Computed values

DFT (PBE) gives TlInPb2I6 [Amm2, #38] a unit cell volume of 866.0 Å³ and a number of atoms in the cell of 20.

hybrid DFT (HSE06) gives EuRuIrGe2 [F222, #22] a unit cell volume of 371.8 Å³ and a number of atoms in the cell of 20.

DFT (r2SCAN) predicts that TaReSi [P-62m, #189] has a unit cell volume (Z = 3) of 132.7 Å³.

DFT (r2SCAN) predicts that Sr4ZnCdAs4 [Cm, #8] has a unit cell volume (20 atoms) of 563.2 Å³.

rev-vdW-DF2 gives Li2MoTe4 [I-42m, #121] a unit cell volume (14 atoms) of 447.5 Å³.

DFT (PBEsol) gives MgZnO2 [Cmmm] a unit cell volume (16 atoms) of 197.7 Å³.

MACE-MPA-0 (machine-learned potential) predicts that Sr2Cu3S4O [Imm2] has a unit cell volume of 384.6 Å³, a number of atoms in the cell of 20 and a volume per atom of 19.23 Å³.

DFT (PBEsol) gives Sc4Ag2TlAl [R-3m] a unit cell volume (hexagonal axes, Z = 3) of 483.9 Å³ and a volume per atom of 20.16 Å³.

MACE-MPA-0 (machine-learned potential) gives TaNb3O8 [Pmmm, #47] a unit cell volume of 146.3 Å³ and a number of formula units Z of 1.

DFT (PBEsol) predicts that TiTaO4 [Pmma, #51] has a unit cell volume of 211.6 Å³ and a number of atoms in the cell of 12.

DFT (r2SCAN) gives Ir7Zn5B3 [Pmma, #51] a unit cell volume (30 atoms) of 373.2 Å³.

r2SCANh gives sulvanite Cu3VS4 a unit cell volume (8 atoms) of 156.7 Å³ and a volume per atom of 19.59 Å³.

PET-OMAD-S (machine-learned potential) gives W3Ir [Pm-3n, #223] a unit cell volume (Z = 2) of 122.8 Å³.

DFT (PBE) gives L12 NbRu3 [Pm-3m] a unit cell volume (4 atoms) of 59.04 Å³.

hybrid DFT (HSE06) predicts that BaPtSi3 [I4mm, #107] has a unit cell volume of 194.5 Å³ and a number of atoms in the cell of 10.

r2SCAN+U gives Cu3TiO4 [P2/m] a unit cell volume of 92.16 Å³ and a number of formula units Z of 1.

BEEF-vdW gives In5N2P2Sb [R3m, #160] a unit cell volume (hexagonal axes, Z = 3) of 723.1 Å³ and a volume per atom of 24.10 Å³.

DFT (PBEsol) predicts that Mg3Y [Pm-3m, #221] has a unit cell volume (4 atoms) of 99.14 Å³ and a volume per atom of 24.79 Å³.

DFT (r2SCAN) gives LaY7Sc2 [Immm, #71] a unit cell volume (20 atoms) of 644.8 Å³ and a volume per atom of 32.24 Å³.

vdW-DF-cx gives BiInO2Se [I4mm, #107] a unit cell volume of 177.7 Å³ and a number of formula units Z of 2.

MS0 predicts that HfNb2Al [P4/mmm, #123] has a unit cell volume of 72.00 Å³ and a number of formula units Z of 1.

DFT-LDA predicts that SrAl2H2 [P-3m1] has a unit cell volume (5 atoms) of 76.89 Å³ and a volume per atom of 15.38 Å³.

rigid-ion Morse (force field) gives spinel Mn2TiO4 [Fd-3m, #227] (remark: not the ground state) a unit cell volume of 658.5 Å³, a number of formula units Z of 8 and a volume per atom of 11.76 Å³.

DFT (PBEsol) predicts that Li3CuCl6 [R3, #146] has a unit cell volume (hexagonal axes, Z = 3) of 551.5 Å³.

r2SCAN+D3(BJ)-ATM predicts that VNbMoP3 [R3, #146] has a unit cell volume (hexagonal axes, 18 atoms) of 260.3 Å³.

r2SCAN+rVV10 gives GaCrGeS5 [P1, #1] a unit cell volume (48 atoms) of 998.4 Å³.

DFT (r2SCAN) gives Mg2Ge2As3P [C2, #5] a unit cell volume of 383.0 Å³, a number of atoms in the cell of 16 and a volume per atom of 23.94 Å³.

DFT (r2SCAN) predicts that CsVN2 [Fd-3m, #227] has a unit cell volume (Z = 8) of 575.7 Å³ and a volume per atom of 17.99 Å³.

DFT (r2SCAN) predicts that Sb2O5 [Cmmm, #65] has a unit cell volume of 189.4 Å³ and a number of formula units Z of 2.

DFT (r2SCAN) predicts that Nb4AlGeC2 [P-6m2, #187] has a unit cell volume of 115.6 Å³, a number of formula units Z of 1 and a volume per atom of 14.45 Å³.

r2SCAN+rVV10 predicts that CdS2O3·2H2O [P21/c, #14] has a unit cell volume (48 atoms) of 544.3 Å³.

DFT-LDA predicts that defect chalcopyrite ZnGa2S4 [I-4] has a unit cell volume (14 atoms) of 277.5 Å³.